{"formula": "Fe₅Ga", "sg": "#123", "xc": "DFT (PBEsol)", "remark": "doubtful", "volume of the unit cell [Å³]": 67.45, "number of atoms in the cell": 6, "volume per atom [Å³]": 11.24}
{"formula": "Cd₄Te₃O", "sg": "#215", "xc": "PET-OMat-S (machine-learned potential)", "volume of the conventional unit cell [Å³]": 243.6, "number of atoms in the cell": 8, "volume per atom [Å³]": 30.45}
{"formula": "rhodium (Rh)", "sg": "#63", "xc": "MEAM (force field)", "unit cell volume [Å³]": 221.7, "number of atoms in the cell": 16}
{"formula": "Y₄BiTe₃", "sg": "#221", "xc": "r2SCAN+rVV10", "unit cell volume [Å³]": 235.6, "number of formula units Z": 1}
{"formula": "Rb₂MgMnF₆", "sg": "#123", "xc": "r2SCAN+U", "conventional cell volume [Å³]": 142.9, "number of atoms in the cell": 10}
{"formula": "In₄AsBi₃", "sg": "#215", "xc": "r2SCAN meta-GGA", "conventional cell volume [Å³]": 286.8, "number of atoms in the cell": 8}
{"formula": "AgAl", "sg": "P2/m", "xc": "DFT (PBE)", "cell volume (Z = 4) [Å³]": 136.2, "volume per atom [Å³]": 17.03}
{"formula": "ScCoSb", "sg": "P-62m", "xc": "r2SCAN meta-GGA", "unit-cell volume [Å³]": 161.4, "number of formula units Z": 3, "volume per atom [Å³]": 17.93}
{"formula": "B₅P₃BiSb", "sg": "#160", "xc": "PET-OMat-S (machine-learned potential)", "cell volume (hexagonal axes, 30 atoms) [Å³]": 444.0}
{"formula": "HCdOF", "sg": "#62", "xc": "HSE06 hybrid DFT", "unit-cell volume (Z = 4) [Å³]": 196.5}
{"formula": "In₃Te₄", "sg": "#166", "xc": "HSE06+D3(BJ)", "cell volume V (hexagonal axes, Z = 3) [Å³]": 609.5}
{"formula": "2H-gallium(II) sulfide", "xc": "r2SCAN meta-GGA", "volume of the unit cell [Å³]": 181.0, "number of formula units Z": 4}
{"formula": "CdGa₂GeN₄", "sg": "#31", "xc": "r2SCANh", "cell volume [Å³]": 193.8, "number of formula units Z": 2}
{"formula": "A-type Lu2O3", "sg": "P-3m1", "xc": "r2SCAN meta-GGA", "conventional cell volume [Å³]": 63.95, "number of atoms in the cell": 5, "volume per atom [Å³]": 12.79}
{"formula": "YAuPb", "sg": "F-43m", "xc": "PET-MAD-S 1.6 (machine-learned potential)", "unit cell volume (Z = 4) [Å³]": 314.5, "volume per atom [Å³]": 26.21}
{"formula": "In₃AlSbP₃", "sg": "#25", "xc": "MACE-MPA-0 (machine-learned potential)", "unit cell volume [Å³]": 217.1, "number of formula units Z": 1}
{"formula": "TiSnPtTe₆", "sg": "#156", "xc": "optB88-vdW", "unit cell volume (Z = 1) [Å³]": 259.8, "volume per atom [Å³]": 28.87}
{"formula": "GaTiW₃Si₈N₁₆", "sg": "#187", "xc": "r2SCAN meta-GGA", "cell volume [Å³]": 345.7, "number of atoms in the cell": 29, "volume per atom [Å³]": 11.92}
{"formula": "TlKS", "sg": "Pnma", "xc": "PET-OMat-S+D3(BJ) (machine-learned potential)", "conventional cell volume [Å³]": 350.4, "number of formula units Z": 4}
{"formula": "t-hafnium oxide", "xc": "SevenNet-l3i5+D3(BJ) (machine-learned potential)", "volume of the conventional unit cell [Å³]": 66.15, "number of atoms in the cell": 6}
{"formula": "Pt₇Co₄", "sg": "#2", "xc": "DFT (PBEsol)", "volume of the unit cell [Å³]": 149.5, "number of formula units Z": 1, "volume per atom [Å³]": 13.59}
{"formula": "BaLaTi2N5", "sg": "P4/mmm", "xc": "r2SCAN meta-GGA", "unit-cell volume [Å³]": 128.6, "number of atoms in the cell": 9, "volume per atom [Å³]": 14.29}
{"formula": "RuRhInSn", "sg": "#216", "xc": "HSE06 hybrid DFT", "volume of the unit cell (Z = 4) [Å³]": 260.7, "volume per atom [Å³]": 16.30}
{"formula": "NiScO(BO₃)", "sg": "#26", "xc": "r2SCAN+U", "conventional cell volume [Å³]": 283.9, "number of formula units Z": 4}
{"formula": "BaSrO2", "sg": "P4/mmm", "xc": "DFT (PBEsol)", "volume of the conventional unit cell [Å³]": 75.53, "number of atoms in the cell": 4, "volume per atom [Å³]": 18.88}
{"formula": "Li₂SiSSe₂", "sg": "#44", "xc": "LC-ωPBE", "unit cell volume (12 atoms) [Å³]": 248.8}
{"formula": "CdInAlO₄", "sg": "#160", "xc": "PET-OMat-S+D3(BJ) (machine-learned potential)", "cell volume (hexagonal axes) [Å³]": 261.5, "number of formula units Z": 3}
{"formula": "Sr₂HfZrP₄", "sg": "#10", "xc": "r2SCAN meta-GGA", "unit-cell volume [Å³]": 183.4, "number of formula units Z": 1, "volume per atom [Å³]": 22.93}
{"formula": "potassium tantalate (KTaO₃)", "sg": "#148", "xc": "DFT (PBEsol)", "cell volume V (hexagonal axes) [Å³]": 454.2, "number of formula units Z": 6}
{"formula": "HgSnBiAs", "sg": "I212121", "xc": "DFT (PBEsol)", "unit cell volume [Å³]": 519.7, "number of formula units Z": 4}
{"formula": "Ta₂NbC₃", "sg": "#139", "xc": "PET-OMat-S (machine-learned potential)", "volume of the unit cell [Å³]": 135.6, "number of atoms in the cell": 12, "volume per atom [Å³]": 11.30}
{"formula": "V₃Te", "sg": "#223", "xc": "DFT (PBEsol)", "volume of the conventional unit cell [Å³]": 114.2, "number of atoms in the cell": 8}